Simulation summary

olivine GeMn2O4 by r2SCAN+U -> total magnetization per formula unit 0.00 Bohr magnetons
Ag-Co-Al compound Ag5CoAl4 in P4/mmm, No. 123 by optB88-vdW+SOC (remark: another spin order may be lower) -> magnetic moment per formula unit 1.23 μB
LiNiNbO4 (lithium nickel niobium oxide) in P4_322, No. 95 by hybrid DFT (HSE06) -> total magnetic moment 0.00 μB per formula unit
Fe-Co-Pt-Pd compound Fe3Co4PtPd4 in Pmm2, No. 25 by WC (remark: another spin order may be lower) -> total magnetic moment 17.22 μB/formula unit
Sc3SnO (scandium tin oxide) in P4/mbm, No. 127 by DFT (r2SCAN) -> magnetic moment per formula unit 0.00 μB
AgOPoY in P4/nmm, No. 129 by DFT (r2SCAN) -> magnetic moment 0.00 μB/formula unit
Au6S3Se in P1, No. 1 by r2SCAN+D4 -> total magnetic moment 0.00 μB per formula unit
K2MnSb2Se6 in C2/m by r2SCAN+rVV10 -> net moment per formula unit 3.44 μB
Mn-Ni-Al compound MnNi5Al4 in P4/mmm, No. 123 by mBEEF -> magnetic moment 4.63 μB/formula unit
DyRuSi (dysprosium ruthenium silicide) in Pnma, No. 62 by DFT (r2SCAN) (remark: 4f moments left out) -> net magnetic moment 0.00 μB/formula unit
Ta13Sn2C12 (tantalum tin carbide) in R-3m, No. 166 by DFT (r2SCAN) -> magnetic moment per formula unit 0.00 μB
HoIr2Si in I41/amd by DFT (PBE) (remark: 4f moments left out) -> magnetic moment per formula unit 0.00 μB
Cs2CdHfO4 in P2/m by DFT (r2SCAN) -> total magnetic moment per formula unit 0.00 μB
CsSc4SnO2Te2 in Amm2 by DFT (r2SCAN) -> magnetic moment 0.00 μB per formula unit
NaTiNBr in R3m by SCAN (remark: another spin order may be lower) -> magnetic moment 1.0 μB per formula unit
Ba2CuFeO5 in P4/mmm by r2SCAN+U -> net moment per formula unit 0.00 μB
Na2PdS2 in Cmc21 by DFT (r2SCAN) -> total magnetic moment 0.00 μB per formula unit
FeAsO4 in I41md by MS-B86bl (remark: other calculations of this phase find no net moment) -> net moment 3.0 μB/formula unit
FeN2 (iron nitride) in Pnnm, No. 58 by DFT (r2SCAN) (remark: doubtful: it relaxed to a cell whose proportions differ from the given one's by over 8%; other calculations of this phase find no net moment) -> total magnetic moment 1.77 μB per formula unit
BrInO in Pmmn, No. 59 by r2SCAN+rVV10 -> magnetic moment per formula unit 0.00 μB
Sr-Tl-Sn compound SrTl2Sn in P4/mmm, No. 123 by DFT (r2SCAN) -> total spin moment 0.00 μB per formula unit
Ag2AlCo2GaO6 in Pmm2, No. 25 by DFT (r2SCAN) (remark: not the ground state) -> magnetic moment per formula unit 6.04 μB
BaTa2WSe6 (barium tantalum tungsten selenide) in P6_322, No. 182 by r2SCAN+rVV10 -> net moment 0.00 μB/formula unit
Rb2CdO2 (rubidium cadmium oxide) in Ibam, No. 72 by DFT (r2SCAN) -> total spin moment per formula unit 0.00 μB